First-principles data

According to r2SCAN meta-GGA, TaNb5Fe2 (space group I4/mmm) has a unit cell volume of 262.8 Å³ and a number of formula units Z of 2.

At the r²SCAN+D3 level, Ca4PrO(BO3)3 (space group Cm) shows a unit-cell volume (36 atoms) of 456.8 Å³.

At the HSEsol level, L21 Pd2ZrAl shows a cell volume V (Z = 4) of 258.4 Å³.

According to PET-MAD-S 1.6 (machine-learned potential), vacancy-ordered double perovskite Cs2SnCl6 has a volume of the conventional unit cell of 1148 Å³, a number of formula units Z of 4 and a volume per atom of 31.88 Å³.

At the GGA-PBE level, ZrS2 (space group P42/nmc) shows a volume of the conventional unit cell (Z = 2) of 124.6 Å³.

According to GGA-PBE, Zn4AlVO8 (space group P2/m) has a volume of the conventional unit cell (Z = 1) of 147.3 Å³.

At the r²SCAN+D3(BJ) level, InGaP2 (space group P3m1) shows a unit-cell volume of 90.60 Å³, a number of formula units Z of 1 and a volume per atom of 22.65 Å³.

At the r2SCAN meta-GGA level, Sc3Rh2Ag3 (space group P-62m) shows a cell volume of 145.5 Å³ and a number of formula units Z of 1.

At the r²SCAN+rVV10 level, CsYHgSe3 (space group Cmcm) shows a cell volume (24 atoms) of 742.6 Å³ and a volume per atom of 30.94 Å³.

According to HSE06 hybrid DFT, Ca2ZnRu2 (space group C2/m) has a unit-cell volume of 207.9 Å³, a number of formula units Z of 2 and a volume per atom of 20.79 Å³.

At the GGA-PBEsol level, CdTiTeO6 (space group P-31m) shows a unit cell volume (18 atoms) of 231.5 Å³ and a volume per atom of 12.86 Å³.

At the GGA-PBEsol level, PdPtSe2S2 (space group P-1) shows a conventional cell volume (Z = 2) of 251.7 Å³.